First-principles data

With r²SCAN, we obtain for the 193Ir Mössbauer spectrum of SrCa2IrO5 in Immm an isomer shift against Ir metal (Ir) of -0.82 mm/s.